Formula; Space group; Theory; Result
Ba₅YbIn₄F₂₄; P4/m, #83; DFT-HSE06; calculated energy gap 0.43 eV
ScCrZn4; F-43m; DFT-r2SCAN; "ε2^inter(3 eV) 19; ε2^inter(5 eV) 9.2"